## Ag2Cr2O7 (P-1), neutral O vacancy, site 2i at 0.39 0.44 0.67, O-rich
r²SCAN results
ΔE_f: 1.95 eV

## Al2 Mg2 S2 Se3, neutral Va_Se center (6-fold site) in a sheet, 36-atom supercell, elemental reference states
PBEsol results
ΔE_f: 3.77 eV

## Ba1 Ga3 Pt1 (I4mm), neutral Va_Ga center (4-fold site), 25-atom supercell, elemental reference states
optB88-vdW results
remark: doubtful: it includes the strain energy of another functional's geometry
ΔE_f: 1.26 eV

## Ag1 Bi1 Cu1 O4 (Imma), neutral Bi_i center, 28-atom supercell, elemental reference states
GAM results
remark: doubtful: it includes the strain energy of another functional's geometry
ΔE_f: 0.50 eV

## As1 N1 V3 (Cmcm), neutral Va_N center, N-rich growth conditions
r²SCAN results
ΔE_f: 2.63 eV

## ordered NaBr0.25I0.75 (Pm-3m), neutral Va_Br center, 32-atom supercell, elemental reference states
r²SCAN results
ΔE_f: 4.50 eV

## Sc3GaN (Pm-3m), neutral N-on-Ga antisite, 35-atom cell, from the pure elements
r²SCAN results
ΔE_f: 1.90 eV

## Co1 Nb1 O6 Sr2 (Fm-3m), neutral Co_Nb center, 40-atom supercell, elemental reference states
OFR2 results
remark: doubtful: it includes the strain energy of another functional's geometry
ΔE_f: 8.20 eV